- monoclinic Tl<sub>2</sub>NdTbS<sub>4</sub> (No. 10): r²SCAN+rVV10 (remark: 4f levels left out) energy above hull 4 meV/atom, density 6.51 g/cm³, formation energy with spin-orbit coupling -1.668 eV/atom
- rhombohedral K<sub>2</sub>PtU<sub>3</sub>O<sub>12</sub> (No. 166): r²SCAN energy above hull 73 meV/atom, cohesive energy 5.85 eV/atom, density 6.09 g/cm³, formation energy with spin-orbit coupling -2.684 eV/atom